Calculated properties

Si6CGe5 (space group P3m1) | DFT-PBE | cell volume V 241.8 Å³ | number of formula units Z 1
Li4O6SbY (space group C2, #5) | DFT-r2SCAN | cell volume (24 atoms) 256.8 Å³